DFT results

compound; space group; functional; states at the Fermi level [per eV per atom]
V₆IrAl; Amm2; r2SCAN; 0.41
MgZn₃Al₂; C2/c; r2SCAN; 0.29
Mg₂Rh₅SiB₂; P4/mbm; r2SCAN; 0.18
ScGeTe₃; P2₁/m; r2SCAN+rVV10; 0.37
Nb₁₄WAu; Cmmm; r2SCAN; 0.91
YTa2Ga4; I4/mmm; r2SCAN; 0.35
Ni₃CoSe₈; C2/m; r2SCAN+rVV10; 0.28
Ti₂Pd₃In; P3̄m1; r2SCAN; 0.87
Hf₄BSe₅; C2/m; r2SCAN; 0.25
Mg8Ag2In; Imm2; r2SCAN; 0.30
Nb₆NiPd; I4/mmm; r2SCAN; 1.02
Pd₃AuB; C2/m; r2SCAN; 0.32
LaY₆Sc; P4/mmm; r2SCAN; 1.09
La3Pt3Ga8; C2/m; r2SCAN; 0.39
Mg₈Au₃Bi₂; Cmmm; r2SCAN; 0.22
Sr₂Ag₃ZnSn₄; P4̄m2; r2SCAN; 0.34
Li₂Ta₃N₅; C2/m; r2SCAN; 0.15
SrRh₁₂Si₆; R3̄m; r2SCAN; 0.50
Ca₄Ag₂ZnIn; R3̄m; r2SCAN; 0.49
Y2Pt3AuSi4; P-4m2; r2SCAN; 0.35
MgPtCu₄; F4̄3m; r2SCAN; 0.35
SrAu₄; C2/m; r2SCAN; 0.29
Hf3Zr3MnTe2; P-62m; r2SCAN; 0.55
Rh2ZrAl; Fm-3m; r2SCAN; 0.85
La₂IrPd₃Ge₄; P4̄m2; r2SCAN; 0.53
SrPt₃P; P4mm; r2SCAN; 0.63
MgNi; P63/mmc; r2SCAN; 0.64
Ni4CoFeS8; F-43m; r2SCAN; 0.58
Ca₂Pd₄AlSn₃; P4̄m2; r2SCAN; 0.51
YCu₂Si₂; P4/nmm; r2SCAN; 0.32
Ba₂CuAu₆Ga; R3̄m; r2SCAN; 0.37
La₂IrZn₃Ga₄; P4̄m2; r2SCAN; 0.49